Calculated properties

At the r2SCAN level, the (10-1) surface of CuRh(SO4)2 (space group C2/m) (ending in 3 O over O) shows a surface energy of 0.36 J/m². At the MACE-MPA-0 (machine-learned potential) level, the (111) surface of L12 AgCu3 (space group Pm-3m) (8.6 Å film) shows a surface energy of 0.97 J/m². At the r2SCAN level, the MgH$_{2}$Se$_{2}$O$_{8}$ (0 1 0) surface (space group #14) (terminated by half a layer of O, with Se, O, half a layer of O, O, H, Mg, H, O, 2 O, O, Se, Se, O, 2 O and O beneath) shows a surface energy of 0.40 J/m². At the r2SCAN level, the (1 0 1) surface plane of La$_{2}$HfO$_{5}$ (lanthanum hafnium oxide) (space group #62) (terminated by half a layer of O, with Hf beneath) shows a surface energy of 0.96 J/m². According to BEEF-vdW, the (1 0 0) surface plane of Sr$_{4}$PbSe$_{5}$ (strontium lead selenide) (space group #87) (film 19.6 angstroms in thickness) (remark: doubtful: it includes the strain energy of another functional's geometry) has a surface energy of 0.50 J/m². According to r2SCAN, the (21$\bar{3}$1) surface plane of Cd$_{4}$TaNb$_{3}$O$_{14}$ (cadmium tantalum niobium oxide) (space group #166) has a surface energy of 1.21 J/m². At the r2SCAN level, the (01$\bar{1}$1) surface plane of CuRhTe$_{2}$ (copper rhodium telluride) (space group #164) shows a surface energy of 0.48 J/m². At the r2SCAN level, the (1 0 0) surface plane of W-Rh compound WRh$_{3}$ (space group #139) (film 9.5 angstroms in thickness) shows a surface energy of 2.94 J/m². According to r2SCAN, the LaC$_{6}$N$_{9}$ (0 0 1) surface (space group #63) (N-terminated, with 2 C beneath) has a surface energy of 0.10 J/m². According to r2SCAN, the Zn$_{2}$CdGe$_{3}$As$_{2}$P$_{4}$ (1 3 2) surface (space group #43) has a surface energy of 0.78 J/m². At the r2SCAN level, the (100) surface of BaAu3Sb (space group P4/nmm) shows a surface energy of 0.45 J/m². At the r2SCAN level, the (11$\bar{2}$0) surface plane of Ga$_{3}$VO$_{7}$ (gallium vanadium oxide) (space group #160) shows a surface energy of 1.56 J/m². According to r2SCAN, the (101) surface of Y4HfN5 (space group C2/m) has a surface energy of 1.24 J/m². According to r2SCAN, the tetragonal perovskite NbKO$_{3}$ (0 0 1) surface has a surface energy of 0.68 J/m². At the r2SCAN level, the (0 2 1) surface plane of Lu$_{2}$Hf$_{4}$Ga$_{3}$N$_{3}$ (lutetium hafnium gallium nitride) (space group #63) shows a surface energy of 1.77 J/m². At the r2SCAN+rVV10 level, the (103) surface of HgZn2BeSe4 (space group I-42m) shows a surface energy of 0.66 J/m². According to r2SCAN+rVV10, the (1 0 2) surface plane of AgCd$_{2}$AlS$_{4}$ (silver cadmium aluminum sulfide) (space group #121) has a surface energy of 0.66 J/m². At the r2SCAN+rVV10 level, the (11-2) surface of Na7Cd5 (space group C2/m) shows a surface energy of 0.46 J/m². According to r2SCAN, the Cd$_{7}$Be$_{8}$MgSi$_{16}$As$_{32}$ (1 2 1) surface (space group #82) (remark: may be polar) has a surface energy of 0.78 J/m². At the r2SCAN level, the (111) surface of PtIn6Ga2O8 (space group Fm-3m) (ending in 3 O over In3Ga) shows a surface energy of 0.68 J/m². At the r2SCAN+rVV10 level, the CdRbBrCl$_{2}$ (2 0 1) surface (space group #127) shows a surface energy of 0.34 J/m². At the r2SCAN level, the (11-20) surface of Ba2BiNbO6 (space group R-3) shows a surface energy of 0.47 J/m². At the r2SCAN level, the (1 0 0) surface plane of ZrNi$_{2}$Si$_{2}$ (zirconium nickel silicide) (space group #139) (film 11.2 angstroms in thickness) shows a surface energy of 2.42 J/m². At the r2SCAN+rVV10 level, the (010) surface of Sr5CaTe6 (space group C2/m) (ending in Sr2Te2 over SrCaTe2) shows a surface energy of 0.75 J/m².